{"formula": "Rb2SnCl6 (rubidium hexachlorostannate)", "sg": "Fm-3m, cubic", "xc": "r2SCAN+rVV10", "shear modulus [GPa]": 9.9, "Young's modulus [GPa]": 25.2, "Poisson ratio": 0.27, "density [g/cm³]": 3.32, "hydrostatic bulk modulus [GPa]": 18.2, "universal anisotropy index": 0.52}